a model fitted to full electron-phonon transport (PBEsol, on bands fitted to HSE06's) run on MgB₄ (space group No. 62) finished: maximum n-type power factor = 24 μW/(cm K²)